Q: What does r²SCAN+U give for 2H-silver cobaltite?
A: The magnetic moment per formula unit is 0.00 μB.

Q: What does r²SCAN+U give for MnTlIO6 (P312, #149)?
A: The magnetic moment per formula unit is 0.00 μB.

Task: estimate the r2SCAN meta-GGA result for SrSi2O5 (C2/c, #15).
Answer: magnetic moment per formula unit 0.00 μB

Q: What does DFT (PBE) give for MnLiCsP2 (I-4m2, #119)?
A: The magnetic moment per formula unit is 0.00 μB.

Q: What does r2SCAN meta-GGA give for TiCrAgS4 (P2/m, #10)?
A: The magnetic moment per formula unit is 0.00 μB.

Task: estimate the DFT (PBEsol) result for GdIr2Ga2 (I4/mmm) (remark: another spin order may be lower).
Answer: magnetic moment per formula unit 7.12 μB

Task: estimate the r²SCAN+rVV10 result for Mo2WO8 (P-3m1, #164).
Answer: magnetic moment per formula unit 0.00 μB

Q: What does r2SCAN meta-GGA give for CoIrZnAl (F-43m)?
A: The magnetic moment per formula unit is 0.00 μB.

Task: estimate the r2SCAN meta-GGA result for Pd2Li2O3 (P-1, #2).
Answer: magnetic moment per formula unit 0.00 μB

Task: estimate the r2SCAN meta-GGA result for TmCsS2 (R-3m, #166) (remark: other calculations of this phase find no net moment).
Answer: magnetic moment per formula unit 2.0 μB

Q: What does HSE06 hybrid DFT give for CoAgF4 (Cmmm, #65)?
A: The magnetic moment per formula unit is 0.00 μB.

Q: What does r2SCAN meta-GGA give for TlHg2Sr (Fm-3m, #225)?
A: The magnetic moment per formula unit is 0.00 μB.

Q: What does r2SCAN meta-GGA give for NbW7 (P4/mmm)?
A: The magnetic moment per formula unit is 0.00 μB.

Q: What does r²SCAN+rVV10 give for InTeI (Pmmn, #59)?
A: The magnetic moment per formula unit is 0.00 μB.

Q: What does HSE12s give for GaZnCo6Si4 (P6/mmm, #191) (remark: another spin order may be lower)?
A: The magnetic moment per formula unit is 10.05 μB.

Task: estimate the DFT (PBEsol) result for Co3Ir3Nb2 (P-6m2, #187) (remark: other calculations of this phase find no net moment).
Answer: magnetic moment per formula unit 0.55 μB